Formula; Space group; Case; Functional; Tensile surface stress averaged over directions [N/m]
tetragonal Nb₂La₃N₆; I4/mmm, tetragonal; (001) facet, N-terminated, with La beneath; r²SCAN; 1.3
rhombohedral ZrYAs₂; R3̄m, rhombohedral; (101̄1) facet, terminated by half a plane of Y, with As beneath; r²SCAN; 0.6
orthorhombic Fe₃O₄ (iron(II,III) oxide); Imma, orthorhombic; (011) facet, terminated by half a plane of Fe, with Fe and 4 O beneath; r²SCAN; -3.3
MgIn; P4/mmm; (100) surface, ending in half a plane of Mg over In; r²SCAN; 0.6
TiNiSi-type SnPtLa; -; (101) facet, La-terminated, with LaPt beneath; r²SCAN; 0.4
triclinic Ag₃SbF₁₂; P1̄, triclinic; (11̄0) facet, F-terminated, with F and F beneath; r²SCAN; 0.6
tetragonal Sn₄Au; I4₁/a, tetragonal; (103) facet, AuSn-terminated, with Sn beneath; r²SCAN; 0.7
orthorhombic ordered GeTe₀.₂₅Se₀.₇₅; Pmn2₁, orthorhombic; (110) facet, terminated by half a plane of Te, with Ge beneath; r²SCAN+rVV10; 0.3